DFT results

Task: estimate the vdW-DF result for InBNAs (Amm2).
Answer: hole effective mass (harmonic mean over directions) 0.247 m_0

Task: estimate the PBEsol result for AgHg2ScSe4 (I-42m).
Answer: hole effective mass (harmonic mean over directions) 1.433 m_0, modulus of rigidity (Hill average) 9.96 GPa, modulus of elasticity (Hill average) 28.13 GPa, single-crystal elastic constant C11 61.17 GPa and single-crystal elastic constant C12 49.36 GPa

Task: estimate the r2SCAN result for Ba2MgB2S6 (C2/m).
Answer: hole effective mass (harmonic mean over directions) 0.757 m_0

Task: estimate the BEEF-vdW result for Sr2ScNbO6 (Fm-3m) (remark: doubtful).
Answer: hole effective mass (harmonic mean over directions) 1.376 m_0